Computed values

| Crystal | Space group | Theory | Energy above the convex hull [meV/atom] | E_coh [eV atom⁻¹] | Fermi-level density of states [per eV per atom] | Bare linear specific-heat coefficient γb [mJ/(mol K²)] | Crystal density [g/cm3] | Formation energy per atom including spin-orbit coupling [eV atom⁻¹] |
|---|---|---|---|---|---|---|---|---|
| HgIrTi6 | Pm-3 | r²SCAN | 16 | 4.82 | 0.77 | 14.48 | 8.60 | -0.395 |
| Pt6Cu5Sn | Cmmm | r²SCAN | 0.0 | 5.00 | 0.42 | 11.9 | 15.77 | -0.240 |